Rb₄PaNp₃O₁₂ (C2/m, No. 12) by r2SCAN => volume 16.4 Å³/atom
AgY4Ga3 (P4/mmm) by r2SCAN => volume 23.1 Å³/atom
MgZnO₂ (I4₁/amd, No. 141), biaxial ε_∥ = -2.25%, (001) plane by G0W0+BSE => refractive index at 589 nm with excitons 1.931
RbSrCo₂Br₈ (P1̄, No. 2) by r2SCAN+U+rVV10 shifted to the HSE06 gap => refractive index at 589 nm (at 37° from c) 1.62, refractive index at 589 nm (at 11° from b) 1.75, refractive index at 589 nm (at 41° from a) 2.13
ZnGa₂GeN₄ (I4̄2m, No. 121), Ga_{Ge} center by r2SCAN with HSE06 band edges (remark: further charges may be stable) => transition level above valence band (0/-1) 0.43 eV, transition level below conduction band (0/-1) 2.56 eV
Ti3Co2Ir3 (P-62m), -1.2% uniaxial strain along [0001] by r2SCAN (remark: without LO-TO splitting) => highest zone-center phonon 286 cm-1
GaAl₂P₂Sb (I4̄m2, No. 119) by PET-MAD-S 1.6 (machine-learned potential) (remark: without LO-TO splitting) => highest zone-center phonon 409 cm-1
EuRu₂P₂ (I4/mmm, No. 139) by r2SCAN => states at the Fermi level 0.43 per eV per atom
Pt3CuAu2 (P-3m1) by r2SCAN => volume 15.4 Å³/atom
Ga₂₇As₂₆N (P1, No. 1), As_{N} center, at the allowed chemical potentials that minimize its formation energy by r2SCAN with HSE06 band edges (remark: Its formation energy is below zero at every Fermi level, so either the crystal takes up this defect in bulk, or a competing phase that would limit it isn't listed) => formation energy with Fermi level at valence band top (charge 0) -1.28 eV
La₂SbO₅F (P2₁/c, No. 14) by r2SCAN => bulk over shear modulus 2.49, longitudinal sound speed 5.73 km/s, transverse sound speed 2.93 km/s, mean sound speed 3.28 km/s, Debye temperature 410 K, minimum lattice thermal conductivity 1.1 W/(m K)
CuTa₄S₈ (F4̄3m, No. 216) by r2SCAN => nearest neighbours (Cu–S) 2.25 Å, nearest neighbours (Ta–S) 2.42 Å
ScTiCu₄Zn₂ (P4/mmm, No. 123) by r2SCAN => absorption of a small sphere in water (400 to 700 nm) 19 μm²/μm³, absorption of a small sphere in water (700 to 1350 nm) 6.5 μm²/μm³
Na₂Sb₄O₇ (C2/c, No. 15) by r2SCAN => energy above hull 0.0 meV/atom, cohesive energy 4.05 eV/atom, density 4.49 g/cm³, formation energy with spin-orbit coupling -1.559 eV/atom [measured: density 4.58 g/cm³]
RuRh (P3̄m1, No. 164) by r2SCAN => states at the Fermi level per eV per atom of its element (Ru 4d) 0.83, states at the Fermi level per eV per atom of its element (Rh 4d) 1.12
V₂CrIrN (P4/mmm, No. 123) by r2SCAN => states at the Fermi level per eV per atom of its element (V 3d) 0.90, states at the Fermi level per eV per atom of its element (Cr 3d) 0.60, states at the Fermi level per eV per atom of its element (Ir 5d) 0.43, states at the Fermi level per eV per atom of its element (N 2p) 0.066